{"compound": "ZrO2", "space_group": "No. 29", "system": "Ru incorporated on the Zr sublattice (Ru_Zr)", "method": "r2SCAN with HSE06 band edges", "number of unpaired electrons per defect of charge +3": 1, "number of unpaired electrons per defect of charge +2": 2, "number of unpaired electrons per defect of charge +1": 3, "number of unpaired electrons per defect of charge 0": 2, "number of unpaired electrons per defect of charge -1": 1}
{"compound": "Zr4GaGeC2", "space_group": "No. 187", "method": "DFT-r2SCAN", "bulk modulus B [GPa]": 144}
{"compound": "MgZn5S4Se2", "space_group": "No. 156", "system": "under 3 GPa pressure", "method": "DFT-r2SCAN", "electron effective mass m* [m_e]": 0.19}
{"compound": "rhombohedral LaAlO3", "space_group": "No. 167", "system": "oxygen divacancy (Va_O–Va_O)", "method": "DFT-HSE06", "net spin magnetic moment m_s at defect charge +4 [μB]": 0, "net spin magnetic moment m_s at defect charge +2 [μB]": 0, "net spin magnetic moment m_s at defect charge +1 [μB]": 1, "net spin magnetic moment m_s at defect charge 0 [μB]": 0}
{"compound": "Ba2As2S5", "space_group": "No. 29", "method": "r2SCAN+rVV10", "number of 5p electrons per barium atom in filled states": 6.0, "occupied Ba 5p band centre relative to the VBM [eV]": -12.33, "number of 4s electrons per arsenic atom in filled states": 1.7, "occupied As 4s band centre relative to the VBM [eV]": -10.68, "number of 4p electrons per arsenic atom in filled states": 2.8, "number of 3p electrons per sulfur atom in filled states": 4.8}
{"compound": "Ba2CaTeO6", "space_group": "Fm-3m", "system": "Sb on Te's site", "method": "r2SCAN with HSE06 band edges", "number of unpaired electrons per defect of charge +1": 0.00, "number of unpaired electrons per defect of charge 0": 1, "number of unpaired electrons per defect of charge -1": 0.00}
{"compound": "Ba5BiSbO2", "space_group": "P4/mmm", "method": "r2SCAN+rVV10 shifted to the HSE06 gap", "long-wavelength refractive index": 2.79, "high-frequency dielectric constant": 7.79, "n at 589 nm": 3.00, "long-wavelength birefringence": 0.209, "birefringence at 589 nm": 0.084, "photon energy hν at the 1 per micron onset of direct absorption [eV]": 1.05}
{"compound": "BaNiSi", "space_group": "No. 129", "method": "r2SCAN+rVV10", "DOS at the Fermi level [per eV per atom]": 0.52}
{"compound": "MgGe2O5", "space_group": "No. 15", "method": "DFT-r2SCAN", "dE_g/dP [meV/GPa]": 62.4, "calculated derivative of the band gap with respect to ln V [eV]": -7.68, "calculated slope of the minimum direct gap vs. ln(V/V_0) [eV]": -7.68, "bulk modulus under hydrostatic loading [GPa]": 123}
{"compound": "SrMn2O3", "space_group": "No. 36", "method": "r2SCAN+U", "maximum local magnetic moment [μB]": 3.96, "magnetization [T]": 0.00, "energetic preference for ferromagnetism over the lowest-lying alternative ordering [meV per magnetic atom]": -90}
{"compound": "CoCrS3", "space_group": "P21/m", "system": "at 600 K", "method": "DFT-r2SCAN", "lattice thermal conductivity [W/m-K]": 5.6, "lattice thermal conductivity κ_l in the absence of isotopic disorder [W/m-K]": 5.6, "phonon thermal conductivity κ_ph in grains of size 100 nm [W/m-K]": 4.1, "lattice thermal diffusivity [mm²/s]": 2.3, "ρc_v [MJ/(m³ K)]": 2.45, "anharmonic phonon line width in % of frequency (heat-capacity-weighted average)": 1.7}
{"compound": "TaPt", "space_group": "No. 129", "system": "(100) biaxial strain, ε = +1.5%", "method": "optB88-vdW", "D(E) averaged from about 0.2 eV below to about 0.2 eV above E_F [states/eV per atom]": 0.472, "mean magnitude of the group velocity on the Fermi surface [10⁵ m/s]": 5.628, "energy relative to the unstrained structure [meV per atom]": 4.828, "direction-averaged in-plane stress σ_ip (positive for tension) [GPa]": 2.954}
{"compound": "TiTa2Rh5", "space_group": "No. 55", "method": "DFT-r2SCAN", "interband imaginary permittivity ε″ at 0.5 eV": 66, "interband imaginary permittivity ε″ at 0.75 eV": 45, "interband imaginary permittivity ε″ at 1 eV": 35, "interband imaginary permittivity ε″ at 1.25 eV": 30, "interband imaginary permittivity ε″ at 1.5 eV": 29, "interband imaginary permittivity ε″ at 2 eV": 27}
{"compound": "MgPu2Br6", "space_group": "C2/m", "method": "r2SCAN+rVV10", "calculated monolayer bandgap E_g [eV]": 0.22, "calculated monolayer band gap with spin-orbit coupling [eV]": 0.06}
{"compound": "GaNbO4", "space_group": "No. 82", "system": "+1% axial strain in the [110] direction", "method": "DFT-PBEsol", "static dielectric constant ε_0": 4.3}
{"compound": "Na2MnOsO6", "space_group": "No. 87", "method": "r2SCAN+U", "mean atoms-in-molecules (AIM) charge on Na [e]": 0.90, "mean atoms-in-molecules (AIM) charge on Mn [e]": 1.87, "mean atoms-in-molecules (AIM) charge on Os [e]": 2.78, "mean atoms-in-molecules (AIM) charge on O [e]": -1.07}
{"compound": "Ca3Pd7Au2", "space_group": "R-3m", "method": "DFT-r2SCAN", "energy width ΔE of the hyperbolic window [eV]": 0.00, "average imaginary part of the interband relative permittivity (800–2500 nm)": 37}
{"compound": "C10H8O4N6", "space_group": "P-1", "method": "r2SCAN+rVV10", "mean atoms-in-molecules (AIM) charge on C [e]": 0.51, "mean atoms-in-molecules (AIM) charge on H [e]": 0.09, "mean atoms-in-molecules (AIM) charge on O [e]": -1.20, "mean atoms-in-molecules (AIM) charge on N [e]": -0.16}
{"compound": "Sc2In3Al", "space_group": "No. 65", "method": "r2SCAN, for the best-conducting or the mean polarisation", "remark": "above a zero of ε1 at 1.13 eV that is too damped to count", "first plasmon energy E_p (best-conducting or mean polarisation) [eV]": 12.95}
{"compound": "Cr2Ru", "space_group": "P-3m1", "method": "r2SCAN+rVV10", "remark": "doubtful", "magnetization M [μB/atom]": 0.69}
{"compound": "K2UO4", "space_group": "I4/mmm", "system": "interstitial H, in the growth that favours it most", "method": "r2SCAN with HSE06 band edges", "energy of defect formation with the Fermi level at the gap centre [eV]": 0.43}
{"compound": "Cd2TeS", "space_group": "No. 122", "system": "hole transport", "method": "HSE06+SOC", "peak thermoelectric power factor per relaxation time at 300 K for a thermopower magnitude of 100 μV/K or more [×10¹⁰ W/(m K² s)]": 5.6}
{"compound": "MgGeO3", "space_group": "No. 11", "system": "under 3 GPa pressure", "method": "HSE06+BSE", "binding energy E_bind of the lowest momentum-direct exciton [eV]": 0.656, "lowest dipole-allowed exciton energy [eV]": 4.730, "refractive index n at 589 nm with electron-hole interaction": 1.812, "observed": "MgGeO3 (phase not stated) at ambient pressure: refractive index 1.755 (at 589 nm, middle principal value)"}
{"compound": "AuZn2", "space_group": "No. 62", "system": "(100) surface", "method": "DFT-r2SCAN", "work function [eV]": 4.36}
{"compound": "Li4Mn8Fe3AlO16", "space_group": "Pm", "method": "r2SCAN+U", "E_form [eV/atom]": -2.08}
{"compound": "Cu2MgSn3S8", "space_group": "No. 166", "method": "DFT-r2SCAN", "shear modulus [GPa]": 37.2, "Young's modulus [GPa]": 95.3, "Poisson ratio (ν)": 0.28, "density [g/cm^3]": 4.46, "bulk modulus under hydrostatic loading [GPa]": 70.8, "A_U": 0.70, "observed": "Cu2MgSn3S8 (cubic, Fd-3m): density 4.49 g/cm³ (powder, calculated from lattice parameters, X-ray)"}
{"compound": "CdZnS2", "space_group": "Pna21", "method": "DFT-r2SCAN", "bulk modulus B [GPa]": 69}
{"compound": "cubic BAs", "space_group": "No. 216", "system": "C-Si pair (C_As–Si_As)", "method": "DFT-HSE06", "E_bind for C_As′ + Si_As′ -> (C_As–Si_As)′′ (positive if bound) [eV]": -0.50}
{"compound": "Ag2PbSnCl6", "space_group": "No. 146", "method": "r2SCAN+rVV10", "calculated minimum direct energy gap [eV]": 3.37, "calculated E_gap with SO coupling [eV]": 2.67}
{"compound": "Ba3Sr3NbO8", "space_group": "No. 166", "method": "DFT-r2SCAN", "ρλ product along the least favorable axis [×10⁻¹⁶ Ω m²]": 136, "degree of transport spin polarisation [%]": 42}
{"compound": "Sc2Pt2In3Ge", "space_group": "No. 8", "method": "DFT-r2SCAN", "E_form [eV/atom]": -0.76}
{"compound": "TiV2O4", "space_group": "No. 227", "system": "(311) surface", "method": "r2SCAN+U", "γ_surf [J m-2]": 1.62}